Calculated properties

1. monoclinic Be2Ge2AsP3 (C2), interstitial beryllium (Be_i) diffusion, ion charge: 2, path: the easiest: r2SCAN on a learned potential's paths migration barrier 0.30 eV